Computed values

[DFT-r2SCAN] Sr2GeO4 (space group Fddd, #70): vibrational free energy (50 K) = 59 meV/atom, vibrational free energy (100 K) = 57 meV/atom, vibrational free energy (200 K) = 45 meV/atom, vibrational free energy (298 K) = 24 meV/atom, vibrational free energy (600 K) = -75 meV/atom, vibrational free energy (1000 K) = -263 meV/atom
[DFT-r2SCAN] Er2Cu(SO4)2(TeO3)2 (space group P-1, #2): vibrational free energy (50 K) = 79 meV/atom, vibrational free energy (100 K) = 77 meV/atom, vibrational free energy (200 K) = 67 meV/atom, vibrational free energy (298 K) = 50 meV/atom, vibrational free energy (600 K) = -36 meV/atom, vibrational free energy (1000 K) = -203 meV/atom
[r2SCAN+rVV10] ZnGeF4 (space group C2/c, #15): vibrational free energy (50 K) = 42 meV/atom, vibrational free energy (100 K) = 39 meV/atom, vibrational free energy (200 K) = 24 meV/atom, vibrational free energy (298 K) = -1 meV/atom, vibrational free energy (600 K) = -118 meV/atom, vibrational free energy (1000 K) = -332 meV/atom
[r2SCAN+U] MnInGaF6 (space group P312): vibrational free energy (50 K) = 44 meV/atom, vibrational free energy (100 K) = 40 meV/atom, vibrational free energy (200 K) = 22 meV/atom, vibrational free energy (298 K) = -4 meV/atom, vibrational free energy (600 K) = -126 meV/atom, vibrational free energy (1000 K) = -346 meV/atom
[r2SCAN+U] h-MnScO3: vibrational free energy (50 K) = 70 meV/atom, vibrational free energy (100 K) = 69 meV/atom, vibrational free energy (200 K) = 63 meV/atom, vibrational free energy (298 K) = 49 meV/atom, vibrational free energy (600 K) = -27 meV/atom, vibrational free energy (1000 K) = -184 meV/atom
[DFT-r2SCAN] CrB2 (space group P6_3/mmc, #194): vibrational free energy (50 K) = 102 meV/atom, vibrational free energy (100 K) = 102 meV/atom, vibrational free energy (200 K) = 99 meV/atom, vibrational free energy (298 K) = 91 meV/atom, vibrational free energy (600 K) = 39 meV/atom, vibrational free energy (1000 K) = -80 meV/atom
[DFT-r2SCAN] Co4MnS8 (space group C2/m, #12): vibrational free energy (50 K) = 47 meV/atom, vibrational free energy (100 K) = 45 meV/atom, vibrational free energy (200 K) = 34 meV/atom, vibrational free energy (298 K) = 14 meV/atom, vibrational free energy (600 K) = -88 meV/atom, vibrational free energy (1000 K) = -282 meV/atom
[DFT-r2SCAN] Ba7Ge(BO3)6 (space group R-3, #148): vibrational free energy (50 K) = 84 meV/atom, vibrational free energy (100 K) = 81 meV/atom, vibrational free energy (200 K) = 70 meV/atom, vibrational free energy (298 K) = 51 meV/atom, vibrational free energy (600 K) = -38 meV/atom, vibrational free energy (1000 K) = -209 meV/atom
[DFT-r2SCAN] V4Fe2Si5 (space group Ibam, #72): vibrational free energy (50 K) = 52 meV/atom, vibrational free energy (100 K) = 51 meV/atom, vibrational free energy (200 K) = 42 meV/atom, vibrational free energy (298 K) = 24 meV/atom, vibrational free energy (600 K) = -69 meV/atom, vibrational free energy (1000 K) = -251 meV/atom
[DFT-r2SCAN] K2CdSn (space group Cmcm, #63): vibrational free energy (50 K) = 14 meV/atom, vibrational free energy (100 K) = 4 meV/atom, vibrational free energy (200 K) = -30 meV/atom, vibrational free energy (298 K) = -76 meV/atom, vibrational free energy (600 K) = -263 meV/atom, vibrational free energy (1000 K) = -571 meV/atom